First-principles data

Task: estimate the r2SCAN result for C4HfSi2Ta (P3m1).
Answer: conventional cell volume 101.6 Å³, number of formula units Z 1 and volume per atom 12.69 Å³

Task: estimate the r2SCAN result for GaO6RuSr2 (Fm-3m).
Answer: conventional cell volume (40 atoms) 475.2 Å³

Task: estimate the PBE+D3(BJ) result for SSe7 (Cm).
Answer: volume of the unit cell 364.7 Å³ and number of atoms in the cell 16

Task: estimate the r2SCAN result for O6Si2Ti (C2/c).
Answer: volume of the conventional unit cell 419.0 Å³ and number of formula units Z 4

Task: estimate the PBE result for AuFeNdSi3 (P-6m2).
Answer: cell volume V 99.03 Å³ and number of atoms in the cell 6

Q: What does LDA give for ordered TlGaSe1.5Te0.5 (P3m1)?
A: The volume of the unit cell (8 atoms) is 219.3 Å³ and the volume per atom is 27.41 Å³.

Task: estimate the PBEsol result for Ge3PbSiSn (Cm).
Answer: cell volume 321.6 Å³ and number of formula units Z 2

Q: What does r2SCAN give for Hf4Pt4ZnHg3 (P-1)?
A: The cell volume (12 atoms) is 220.5 Å³ and the volume per atom is 18.38 Å³.

Task: estimate the PBEsol result for MgSn2O3 (Cmc21).
Answer: unit-cell volume 406.0 Å³, number of formula units Z 4 and volume per atom 16.92 Å³

Q: What does r2SCAN give for C3Si5 (P-4m2)?
A: The conventional cell volume (Z = 1) is 106.8 Å³.

Task: estimate the WC result for O8SiSn6 (F-43m).
Answer: volume of the conventional unit cell 1086 Å³ and number of formula units Z 4

Q: What does PBEsol give for ordered Hf0.5Zr0.5O2 (P-4m2)?
A: The conventional cell volume (6 atoms) is 65.80 Å³.